LaZn5 [P6/mmm] was studied in DFT-r2SCAN, where its average self-force constant of La equals 100 N/m and its average self-force constant of Zn equals 73 N/m. Ba5Al5Pb [P-6m2] was studied in DFT-r2SCAN, where its average self-force constant of Ba equals 46 N/m, its average self-force constant of Al equals 72 N/m and its average self-force constant of Pb equals 40 N/m. Ba3SiS5 [Pnma] was studied in r²SCAN+rVV10, where its average self-force constant of Ba equals 68 N/m, its average self-force constant of Si equals 330 N/m and its average self-force constant of S equals 118 N/m. Cs2SrV4O12 [P4/mmm] was studied in DFT-r2SCAN, where its average self-force constant of Cs equals 35 N/m, its average self-force constant of Sr equals 88 N/m, its average self-force constant of V equals 801 N/m and its average self-force constant of O equals 254 N/m. NiV2O6 [C2/c] was studied in r²SCAN+U, where its average self-force constant of Ni equals 162 N/m, its average self-force constant of V equals 755 N/m and its average self-force constant of O equals 258 N/m. Within DFT-r2SCAN, YCuF6 [R-3] is found to have an average self-force constant of Y of 245 N/m, an average self-force constant of Cu of 416 N/m and an average self-force constant of F of 122 N/m. BaFe(BO3)2 [P-1] was studied in r²SCAN+U, where its average self-force constant of Ba equals 85 N/m, its average self-force constant of Fe equals 313 N/m, its average self-force constant of B equals 555 N/m and its average self-force constant of O equals 292 N/m. AcHICl [R3m] was studied in r²SCAN+rVV10, where its average self-force constant of Ac equals 145 N/m, its average self-force constant of H equals 50 N/m, its average self-force constant of I equals 56 N/m and its average self-force constant of Cl equals 58 N/m. Within r²SCAN+U, Ca2GaMoO6 [P21/c] is found to have an average self-force constant of Ca of 123 N/m, an average self-force constant of Ga of 250 N/m, an average self-force constant of Mo of 517 N/m and an average self-force constant of O of 195 N/m. BiMgIO6 [P312] was studied in DFT-r2SCAN, where its average self-force constant of Bi equals 142 N/m, its average self-force constant of Mg equals 193 N/m, its average self-force constant of I equals 850 N/m and its average self-force constant of O equals 212 N/m. rock-salt HfC was studied in DFT-r2SCAN, where its average self-force constant of Hf equals 292 N/m and its average self-force constant of C equals 229 N/m. SnSe2 [Fd-3m] was studied in r²SCAN+rVV10, where its average self-force constant of Sn equals 146 N/m and its average self-force constant of Se equals 103 N/m.